1. orthorhombic ordered Mg0.25Zn0.75O (space group Cmmm): PBEsol volume of the unit cell (16 atoms) 154.0 Å³
2. tetragonal Mn3PtN (space group P-4m2): PET-OMat-S (machine-learned potential) volume of the unit cell (5 atoms) 63.07 Å³
3. Mn3Ir3Pd2 (space group P4mm): r²SCAN volume of the unit cell 113.1 Å³, number of formula units Z 1
4. orthorhombic YNbN2O (space group Pmc2_1): LAK volume of the unit cell (Z = 2) 134.1 Å³